DFT results

Calculations on Na2BaSrB2O6 in C2/m (C2/m ordering, 40% unlike pairs) with SevenNet-l3i5 (machine-learned potential) yield an E − E(Cm ordering) of -1.142 meV/atom.